YMg11Ni intermetallic (space group C2/m, monoclinic) / r2SCAN meta-GGA / E_f: -0.03 eV/atom